Formula; Space group; Functional; Heat capacity Cv at 50 K [J/(mol K)]; Heat capacity Cv at 100 K [J/(mol K)]; Heat capacity Cv at 200 K [J/(mol K)]; Heat capacity Cv at 298 K [J/(mol K)]; Heat capacity Cv at 600 K [J/(mol K)]; Heat capacity Cv at 1000 K [J/(mol K)]; experiment
Cs2Mn3Te4; Ibam; r2SCAN+rVV10; 121.5; 180.0; 211.5; 217.8; 223.2; 224.1; -
Ag2ZnGeSe4; I-4, tetragonal; r2SCAN meta-GGA; 84.8; 143.2; 180.8; 190.4; 197.6; 198.4; -
Cu2Si2As3P; C2, monoclinic; r2SCAN meta-GGA; 48.0; 102.4; 158.4; 178.4; 193.6; 197.6; -
monoclinic manganese thiogallate (MnGa2S4); -; r2SCAN meta-GGA; 41.3; 90.3; 140.0; 156.8; 170.1; 172.9; -
MgZrN2; I4_1/amd, tetragonal; r2SCAN meta-GGA; 6.4; 25.2; 58.8; 76.0; 92.8; 97.2; -
Ag4MnGe2S7; Cc, monoclinic; r2SCAN meta-GGA; 123; 207; 291; 321; 342; 346; -
CaCu3Fe2Sb2O12; Pn-3, cubic; r2SCAN+U; 42; 148; 300; 382; 464; 486; -
BaLaCuTe3; P21/m; r2SCAN+rVV10; 85.2; 127.2; 143.4; 147.0; 148.8; 149.4; -
C4H10Hg2O6P2; P2_1/c, monoclinic; r2SCAN+rVV10; 77; 137; 209; 269; 401; 485; -
AgAu2O4; I4_1/a, tetragonal; r2SCAN meta-GGA; 32.9; 67.2; 112.0; 137.2; 163.1; 170.1; -
zinc-blende cobalt mononitride (CoN); -; r2SCAN meta-GGA; 6.6; 16.2; 29.2; 37.4; 46.0; 48.4; -
BaLa2Ta2N6; I4/mmm, tetragonal; r2SCAN meta-GGA; 58; 121; 189; 223; 257; 268; -
Ga2Te2Se; Cc; r2SCAN+rVV10; 52.5; 89.5; 113.0; 119.0; 123.5; 124.0; -
orthorhombic sodium perchlorate (NaClO4); Cmcm, orthorhombic; r2SCAN meta-GGA; 34.2; 60.0; 84.0; 100.8; 129.6; 141.0; heat capacity = 111.3 J/(mol K) (298 K)
Ir6Sn5B2; P-62m, hexagonal; r2SCAN meta-GGA; 107; 205; 270; 294; 316; 321; -
KNaZnO2; C2/c; r2SCAN meta-GGA; 26.0; 59.0; 94.0; 108.0; 120.0; 123.0; -
Ge2Te3; P-31m, trigonal; r2SCAN+rVV10; 63.5; 98.0; 116.5; 120.5; 123.5; 124.5; -
ZnIn2SnP4; I-42m; r2SCAN meta-GGA; 53.6; 104.0; 160.0; 179.2; 194.4; 197.6; -
Co2FeSi; Fm-3m; r2SCAN meta-GGA; 7.6; 38.4; 75.2; 87.6; 96.4; 98.4; -
Ge2O3; R-3, rhombohedral; r2SCAN+rVV10; 11.5; 33.5; 70.5; 92.0; 114.5; 121.0; -
MnMoTeO6; P2_12_12, orthorhombic; r2SCAN+U+rVV10; 35.1; 83.7; 142.2; 171.9; 206.1; 217.8; -
Zn3Al2S6; R3, rhombohedral; r2SCAN meta-GGA; 56; 125; 207; 239; 265; 271; -
AgZnTe2; I-42d; r2SCAN+rVV10; 49.6; 78.8; 93.6; 96.8; 99.2; 99.6; -
Cs3MnO3; P-1; r2SCAN+U; 68.6; 106.4; 140.7; 155.4; 168.7; 172.2; -
NiAs2O6; P-31m; r2SCAN+U; 11.7; 45.0; 108.9; 151.2; 200.7; 215.1; -
double perovskite Sr2NdSbO6; -; r2SCAN meta-GGA; 43; 101; 170; 204; 236; 244; -
TmNiSb; F-43m; r2SCAN meta-GGA; 24.3; 52.8; 68.1; 71.7; 74.1; 74.4; -
Mn2TaS6; C2/m, monoclinic; r2SCAN+rVV10; 42.3; 104.4; 176.4; 199.8; 217.8; 222.3; -
IrSbS; Pca2_1, orthorhombic; r2SCAN meta-GGA; 14.1; 38.4; 60.6; 67.8; 72.9; 74.1; -
EuGa2As2O7; R32, rhombohedral; r2SCAN meta-GGA; 62; 121; 190; 230; 276; 290; -
Tl2MnGeTe4; I-42m, tetragonal; r2SCAN+rVV10; 120.8; 165.6; 188.8; 194.4; 198.4; 199.2; -
LaCuFeO4(O2); P1, triclinic; r2SCAN+U; 36.9; 85.5; 145.8; 176.4; 208.8; 217.8; -